DFT results

Calculations on Sc2Ni17 (R-3m) with r2SCAN meta-GGA yield a magnetic polarization J of 0.46 T and a spin polarization ratio at the Fermi level of -70 %.
With r2SCAN+rVV10, we obtain for the tetragonal TaTe4(1 1 0) surface (P4/mcc, No. 124) (terminated by Te over Te and Ta) a direction-averaged surface stress (tensile positive) of -0.1 N/m.
With r2SCAN meta-GGA, we obtain for W8Mo (I4/mmm) a real relative permittivity (n² − k²) at 633 nm of 6.2 and an optical dielectric constant (imaginary part, 633 nm) of 26.
With r2SCAN meta-GGA, we obtain for hexagonal ZrRuSi (P-62m, No. 189) a real relative permittivity (n² − k²) at 633 nm of 12 and an optical dielectric constant (imaginary part, 633 nm) of 27.
With r2SCAN meta-GGA, we obtain for a neutral N vacancy in Al11O15N (P1) (N-rich) an unrelaxed E_form of 6.80 eV and a change in net magnetic moment of 1 Bohr magnetons.
With r2SCAN with HSE06 band edges, we obtain for a Zr-for-Nd substitution (ZrNd) in monoclinic Nd(IO3)3 (P21/c, No. 14) (remark: 4f levels left out) a (−1/+1) level relative to the valence band maximum of 3.18 eV and a (−1/+1) level's depth below the conduction band minimum of 1.72 eV.
With r2SCAN meta-GGA, we obtain for the tetragonal CaMg3SiN4(1 1 0) surface (I41/a, No. 88) (terminated by N over Ca, Ca and N, from the bulk band edges) a surface electron affinity (EA) of 0.97 eV.
With r2SCAN+rVV10 shifted to the HSE06 gap, we obtain for triclinic C14H15NO2 (P-1, No. 2) a static index of refraction (electronic only) of 1.83, an electronic contribution to the dielectric constant of 3.34, a refractive index at 589 nm of 1.90, a Δn(λ → ∞) of 0.467, a birefringence at 589 nm of 0.583 and an Abbe number of 13.
Calculations on electrons in monoclinic Li3(TeO3)(OH) (P21/m, No. 11) with HSE06+SOC yield a Seebeck coefficient at 300 K and a carrier concentration of 1e+18 cm⁻³ of -658 μV/K, a Seebeck coefficient at 300 K and a carrier concentration of 1e+19 cm⁻³ of -460 μV/K, a Seebeck coefficient at 300 K and a carrier concentration of 1e+20 cm⁻³ of -265 μV/K and a Seebeck coefficient at 300 K and a carrier concentration of 1e+21 cm⁻³ of -92 μV/K.
Calculations on the CoSi(110) [P213]/FeSe2(101) [Pnnm] interface with r2SCAN+rVV10 yield a minimum atom–atom distance between film and substrate of 2.20 Å and a dipole potential step across the interface of 0.43 eV.
With r2SCAN+rVV10 with HSE06 band edges, we obtain for a Nb2O5(100) [C2/c]/MoS2(0001) [R3m] stack a valence band offset ΔEv (positive if lower in the substrate) of -2.87 eV and a conduction band offset ΔEc (positive if lower in the substrate) of -0.17 eV.
With r2SCAN meta-GGA, we obtain for Nb2MnRu (P4/mmm) a heat of formation of -0.13 eV atom⁻¹.